Computed values

## cubic Laves phase TiCo2
r²SCAN results
remark: without LO-TO splitting
highest Γ-point phonon frequency: 372 cm^-1

## rock-salt TiC (Fm-3m), +0.5% uniaxial strain along [110]
MEAM (force field) results
E_strain: 0.298 meV per atom
applied uniaxial stress (σ > 0 for tension): 1.761 GPa